First-principles data

| compound | space group | case | theory | result |
|---|---|---|---|---|
| Ba6MoWO12 | R-3 | +2% biaxial strain in the (10-10) plane, other dimensions held | DFT (r2SCAN) | mean in-plane stress, positive in tension 3.511 GPa |
| yttrium niobium oxide Y$_{3}$NbO$_{7}$ | C222$_{1}$ | - | DFT (r2SCAN) | highest phonon frequency 863 cm-1; highest longitudinal phonon frequency at gamma 863 cm-1; mean phonon frequency 335 cm-1; Debye temperature of the mean phonon frequency 643 K; widest phonon gap 24 cm-1; zero point energy 62.3 meV/atom |
| C28H28Cl6Fe2N4O2S2 | P-1 | - | r2SCAN+SOC | valence spin splitting 0.00 meV; valence spin splitting coefficient α 0.00 eV Å; conduction spin splitting 0.00 meV; conduction spin splitting coefficient α 0.00 eV Å |
| lanthanum manganese iron germanide LaMnFeGe$_{2}$ | I$\bar{4}$m2 | - | DFT (r2SCAN) | formation energy -0.53 eV per atom |
| intermetallic Au$_{5}$ZnGa | Cmcm | - | DFT (r2SCAN) | mean Bader basin volume (Au) 19.4 Å³; mean Bader basin volume (Zn) 11.4 Å³; mean Bader basin volume (Ga) 12.9 Å³ |
| tungsten arsenide WAs$_{2}$ | P$\bar{6}$m2 | - | hybrid DFT (HSE06) | shear modulus (Hill average) 67.00 GPa; Young's modulus (Hill average) 171.1 GPa; elastic constant C11 179.9 GPa; elastic constant C12 68.81 GPa; elastic constant C13 90.60 GPa; elastic constant C33 357.9 GPa |
| magnesium oxide Mg$_{3}$O$_{2}$ | P$\bar{3}$m1 | - | DFT (r2SCAN) | volume 11.7 Å³ per atom |
| Y2NiIr4Ge3 | P-4m2 | - | DFT (r2SCAN) | electrons per atom (filled shells, Ge 4s) 1.4; band centre from the Fermi level (filled shells, Ge 4s) -9.88 eV; electrons per atom (filled shells, Ge 4p) 2.9; band centre from the Fermi level (filled shells, Ge 4p) -4.37 eV |
| CrH2P3O10 | P21/c | - | r2SCAN+U | field gradient Vzz (Cr) -1.39 ×10²¹ V/m²; field gradient's asymmetry (Cr) 0.19; quadrupole coupling size (Cr) 5.03 MHz; highest NQR line (Cr) 2.53 MHz |
| Al5P4As | I-4m2 | - | DFT (PBEsol) | elastic constant C13 63.84 GPa; elastic constant C33 123.2 GPa; elastic constant C44 57.63 GPa; Poisson's ratio (Hill average) 0.275; Vickers hardness (empirical estimate) 6.702 GPa; longitudinal speed of sound in a polycrystal 7.350 km/s |
| Ca2Ru3RhSi4 | P-4m2 | - | DFT (r2SCAN) | field gradient Vzz (Ca) -3.24 ×10²¹ V/m²; field gradient's asymmetry (Ca) 0.07; quadrupole coupling size (Ca) 3.19 MHz; highest NQR line (Ca) 0.684 MHz; field gradient Vzz (Rh) 5.31 ×10²¹ V/m²; field gradient's asymmetry (Rh) 0.00 |
| ScAsO4 | Cmcm | - | hybrid DFT (HSE06) | calculated band gap 5.01 eV |
| yttrium nickel ruthenium germanide YNiRuGe$_{2}$ | I$\bar{4}$m2 | - | DFT (r2SCAN) | interband ε2 (3 eV) 11; interband ε2 (5 eV) 8.4 |
| Cs2Li2GeO4 | P-1 | - | DFT (r2SCAN) | elastic constant (C11) 95.4 GPa; elastic constant (C12) 24.0 GPa; elastic constant (C13) 32.3 GPa; elastic constant (C22) 86.7 GPa; elastic constant (C23) 27.7 GPa; elastic constant (C33) 41.1 GPa |
| yttrium molybdenum oxide YMoO$_{3}$ | Pnma | (121) surface | r2SCAN+U | surface energy 1.59 J/m² |
| CuINiO$_{6}$ | P4$_{2}$nm | - | DFT (r2SCAN) | site moments (Cu) 0.93 μB; site moments (Ni) -1.38 μB |